Simulation summary

Task: estimate the PET-OMat-S (machine-learned potential) result for Al8NiCu3 (No. 221).
Answer: K0 93 GPa

Task: estimate the r2SCAN+rVV10 result for BaP2 (No. 14).
Answer: centroid of the Ba-projected phonon DOS 80 cm⁻¹ and centroid of the P-projected phonon DOS 241 cm⁻¹

Q: What does diffusion Monte Carlo give for rhombohedral SbI3 (on the r2SCAN+rVV10 structure)?
A: The E_coh is 1.96 eV/atom.
In experiments on it, the cohesive energy is 1.73 eV per atom (heats of formation).

Q: What does r²SCAN give for YAcGeO5 (C2/c)?
A: The E_above_hull is 39 meV/atom, the cohesive energy per atom is 6.33 eV/atom, the mass density is 6.35 g/cm3 and the formation energy E_f calculated with spin–orbit coupling (SOC) is -3.107 eV/atom.

Task: estimate the r²SCAN result for AlGaCu2La (No. 119).
Answer: single-crystal elastic constant C11 151 GPa, single-crystal elastic constant C12 42.2 GPa, single-crystal elastic constant C13 77.1 GPa, single-crystal elastic constant C33 124 GPa, single-crystal elastic constant C44 60.2 GPa and single-crystal elastic constant C66 24.5 GPa

Task: estimate the derived from the study of a defect (r2SCAN, against HSE06's band edges), and from the study of self-trapping (r2SCAN, with the carrier's self-interaction removed) result for a H_i center in spinel Sc2ZnO4.
Answer: reaction energy for replacement of a hole by a proton -1.52 eV

Q: What does r²SCAN give for Sr2Au3Ga2 (Cmcm)?
A: The unscreened plasma energy of the conduction electrons is 3.70 eV, the unscreened plasma energy (minimum over polarisation directions) is 3.40 eV, the energy of the lowest plasmon mode is 11.18 eV, the plasmonic figure of merit −ε′/ε″ at 633 nm is 0.47, the solar absorptivity of the opaque material is 39 % and the daylight transmittance of a 10 nm film is 34 %.

Task: estimate the HSE result for langasite-type HfGa5La3O14.
Answer: atomic volume 13.4 Å3/atom

Task: estimate the r2SCAN+rVV10 result for a film of Sc2O3(110) (Ia-3) on ZrS3(001) (P21/m).
Answer: work of separation 0.49 J/m^2, shortest interatomic distance across the interface 2.78 Å and interfacial dipole shift 0.34 eV

Q: What does r2SCAN+rVV10 give for GdHCl2 (No. 194)?
A: The formation energy from the elements is -2.08 eV/atom.

Q: What does r2SCAN+rVV10 give for a film of Ag(110) (Fm-3m) on Ag2BaSnSe4(001) (I222), coincidence cell 2?
A: The shortest interatomic distance across the interface is 2.62 Å and the interfacial dipole shift is -0.463 eV.

Q: What does r²SCAN give for Sc3MgCo8 (R3m)?
A: The plasma frequency ωp is 3.21 eV, the root-mean-square Fermi velocity is 2.23 ×10⁵ m/s, the ρ0 × λ is 13.7 ×10⁻¹⁶ Ω m², the min. plasma freq. is 2.79 eV, the ωp,max is 3.41 eV and the ρ × λ (best axis) is 12.3 ×10⁻¹⁶ Ω m².

Q: What does r2SCAN-L give for Ni2Te (No. 63)?
A: The theoretical energy band gap is 0.00 eV.

Q: What does r²SCAN give for Nb4CsO10 (No. 12)?
A: The K0 is 57 GPa.

Q: What does r²SCAN give for the Ir2FeMg(110) surface (No. 225) (8.5 Å film)?
A: The D(E) averaged from about 0.2 eV below to about 0.2 eV above EF is 0.661 states/eV per atom, the near-EF spin polarization is -8.86 % and the max. atomic spin moment ms is 3.418 μ_B.

Q: What does DFT-LDA give for Mn2BeSe2Te (No. 156) (remark: not the ground state; doubtful: it includes the strain energy of another functional's geometry)?
A: The formation energy from the elements is -0.03 eV/atom.